| formula | symmetry | system | theory | remark | result |
|---|---|---|---|---|---|
| B₆Co₂₁V₂ | Fm-3m | - | DFT (r2SCAN) | - | highest phonon frequency 594 cm-1; mean phonon frequency 290 cm-1; Debye temperature of the mean phonon frequency 556 K; widest phonon gap 148 cm-1; zero point energy 53.9 meV/atom; isochoric specific heat at 298 K 0.431 J/(g K) |
| InSbTe₂ | R3m | mobile electrons | r2SCAN+SOC | The undoped crystal's own electrons and holes change the coefficient by 10 μV/K or more up to 10²⁰ per cm³ at 300 K, up to 10²⁰ at 600 K and up to 10²⁰ at 900 K, and the second set's often at heavier doping and lower temperature too. Those values, of which some even have their sign reversed, hang on the overlap, and on giving electrons and holes the same relaxation time. r2SCAN can close a real gap. HSE06 gives these bands no gap | Seebeck coefficient at 900 K (doping 1e+20 per cm³) -55 μV/K; Seebeck coefficient at 900 K (doping 1e+21 per cm³) -106 μV/K |